formula, space group, functional, result
PbTe, "P63/mmc, no. 194", PBEsol, unit cell volume (4 atoms) 135.8 Å³
SnC7, P-6m2, PBE+D3(BJ), cell volume V (8 atoms) 98.76 Å³
Bi2GaI4, "P-421m, no. 113", r2SCAN+rVV10, cell volume (Z = 2) 524.6 Å³; volume per atom 37.47 Å³
Cu2VBr6, C2/c, r2SCAN+U+rVV10, unit cell volume (36 atoms) 944.3 Å³
GaAl3P3N, "Amm2, no. 38", MACE-MPA-0 (machine-learned potential), volume of the conventional unit cell (Z = 2) 289.8 Å³
Cu4Cd2Si2Te3Se5, "Cm, no. 8", PBEsol, volume of the unit cell 773.8 Å³; number of atoms in the cell 32
Sc2ZrC4, "P4/mmm, no. 123", r2SCAN, unit cell volume 83.72 Å³; number of atoms in the cell 7; volume per atom 11.96 Å³
Zr2O, "P-3m1, no. 164", MACE-MPA-0 (machine-learned potential), cell volume (Z = 1) 48.17 Å³; volume per atom 16.06 Å³
Cs2Rb3AuP2, "P63/mmc, no. 194", r2SCAN+rVV10, cell volume V 593.1 Å³; number of formula units Z 2
BaAgF4, C2/c, r2SCAN, volume of the conventional unit cell (24 atoms) 391.4 Å³
W4Te5S3, Cm, r2SCAN+rVV10, cell volume V 551.2 Å³; number of formula units Z 2; volume per atom 22.97 Å³
Zn4SSe2Te, "R3m, no. 160", HSE06, unit-cell volume (hexagonal axes) 465.9 Å³; number of atoms in the cell 24
MgBe2S3, "Imm2, no. 44", HSE06, volume of the unit cell 201.0 Å³; number of formula units Z 2; volume per atom 16.75 Å³
Ni2CuAl3, "Cmmm, no. 65", r2SCAN+rVV10, volume of the unit cell (12 atoms) 144.0 Å³
Ti7SiO16, R32, r2SCANh, "unit cell volume (hexagonal axes, Z = 3) 682.6 Å³"
Cs4Au2BiSb, "Amm2, no. 38", LDA, volume of the conventional unit cell (Z = 2) 605.5 Å³
Hf3Mn2Ga3, "P63/mcm, no. 193", PBE, volume of the unit cell (Z = 2) 270.9 Å³
Na15W4O20, "P-1, no. 2", r2SCAN+U, unit cell volume 963.3 Å³; number of atoms in the cell 78
NbPb7S2, "P-6m2, no. 187", r2SCAN+rVV10, volume of the unit cell (Z = 1) 268.6 Å³; volume per atom 26.86 Å³
La2NiRhGe6, Amm2, GAM, cell volume V (20 atoms) 391.9 Å³
Au2Na5Ag, "P-4m2, no. 115", PBEsol, volume of the conventional unit cell (Z = 1) 172.5 Å³
CdIn2SiN4, "I-42m, no. 121", HSEsol, volume of the unit cell 212.2 Å³; number of atoms in the cell 16
RaNdAgTe3, "Cmcm, no. 63", r2SCAN+rVV10, volume of the unit cell 823.0 Å³; number of formula units Z 4
BaSrGe4P4, "P2/m, no. 10", rVV10, cell volume 242.2 Å³; number of formula units Z 1; volume per atom 24.22 Å³
In5As3Sb2, "Imm2, no. 44", PBE, unit-cell volume 644.9 Å³; number of formula units Z 2
K2PtC2, "P-3m1, no. 164", PBEsol, volume of the unit cell 117.2 Å³; number of formula units Z 1
Ga5AlN6, "P3m1, no. 156", PET-OMAD-S+D3(BJ) (machine-learned potential), volume of the conventional unit cell (Z = 1) 132.5 Å³
SiC, "Pnnm, no. 58", r2SCAN, unit cell volume 251.0 Å³; number of formula units Z 12; volume per atom 10.46 Å³
Cu6InGe, "Pmm2, no. 25", r2SCAN+rVV10, unit-cell volume 103.4 Å³; number of atoms in the cell 8
Zn2PaI8, "C2/m, no. 12", r2SCAN+rVV10, unit cell volume (Z = 2) 1062 Å³
C7H3NO4Zn, "Pna21, no. 33", r2SCAN+rVV10, cell volume (64 atoms) 689.9 Å³; volume per atom 10.78 Å³
Ba3Sr4O7, "Immm, no. 71", r2SCAN, unit cell volume 531.4 Å³; number of atoms in the cell 28